According to DFT-LDA, SnBiSbSe4 in R3m has a unit-cell volume (hexagonal axes, Z = 3) of 549.6 Å³ and a volume per atom of 26.17 Å³.

At the DFT (r2SCAN) level, LiNiGa in P-3m1 shows a unit-cell volume of 72.30 Å³, a number of atoms in the cell of 6 and a volume per atom of 12.05 Å³.

According to EAM (force field), Au3Cu in P63/mmc has a unit-cell volume (Z = 2) of 122.1 Å³.

At the DFT (r2SCAN) level, Li3CaAsTe in Pmc21 shows a unit-cell volume of 254.0 Å³ and a number of atoms in the cell of 12.